monoclinic Pd₂Cl₅F₃ (space group Cm) (biaxially strained by -3.6% in the (001) plane) was studied in r2SCAN, where its longest distance from Pd to its first shell of neighbours equals 2.435 Å and its strain normal to the (001) plane equals 4.276 %.